Simulation summary

TaCoSi2 [Pnnm]; r2SCAN (remark: the magnetic order is undecided); net magnetisation per formula unit: 0.37 Bohr magnetons
B2 NiGa [Pm-3m]; r2SCAN; total spin moment: 0.00 μB/formula unit
VTh2S5 [Pbam, No. 55]; r2SCAN (remark: the magnetic order is undecided); net moment: 0.00 μB/formula unit
ZrNiP2 [P4/nmm]; r2SCAN; M_tot: 0.00 μB per formula unit
Mg2PuCe6 [C2/m, No. 12]; r2SCAN; magnetic moment: 3.79 μB/formula unit
cinnabar (mercury(II) sulfide); r²SCAN+rVV10; total spin moment: 0.00 μB/formula unit
PdBaSe [P213, No. 198]; r2SCAN; magnetic moment: 0.00 μB per formula unit
ZnY [Cmcm, No. 63]; r2SCAN; total spin moment: 0.37 μB per formula unit
PdTe5 [P2/m, No. 10]; r2SCAN; net magnetic moment: 0.00 μB/formula unit
BiLaBa4Se4 [P4/nmm, No. 129]; PBE; total magnetic moment per formula unit: 0.00 μB
BaGe2S5 [Cm]; r²SCAN+rVV10; total spin moment: 0.00 μB/formula unit
Ge2S3F2 [R3c, No. 161]; r²SCAN+rVV10; total spin moment per formula unit: 0.00 μB